Calculated properties

Crystal; Space group; Method; Effective mass of electrons [m₀]
triclinic C38H30Ge2O2Pt; P-1, no. 2; r²SCAN+rVV10; 23.00
CoSBr; Pmmn; r²SCAN+rVV10; 0.70
trigonal AsBiRb2Sn2; P3m1, no. 156; r²SCAN+rVV10; 0.36
rhombohedral AsBr6Li2Na; R3, no. 146; r²SCAN+rVV10; 3.90
ZnAl4As4S; R3m; r²SCAN+rVV10; 0.34
monoclinic BH2KMnO9P2; P21/c, no. 14; r²SCAN+U; 0.55
monoclinic Cl6KMgNi; C2, no. 5; r²SCAN+U+rVV10; 6.30
cubic Br6Fr2KSb; Fm-3m, no. 225; r²SCAN+rVV10; 0.58
MgCd3Te4; Amm2; r²SCAN+rVV10; 0.13
trigonal S2SeSr3; P-3m1, no. 164; DFT (PBEsol); 0.39
(S8)3(AsI3); R3m; r²SCAN+rVV10; 4.40
monoclinic Br6CuKY; C2, no. 5; r²SCAN+rVV10; 11.00
Ag2B2SeTe3; C2; DFT (PBEsol); 0.23
rhombohedral ordered Cd0.25Zn0.75S0.75Se0.25; R3m, no. 160; r2SCAN meta-GGA; 0.17
monoclinic C4H3N5; P21/c, no. 14; r²SCAN+rVV10; 6.40
CH3N3O2S; P-1; r²SCAN+D3(BJ); 4.60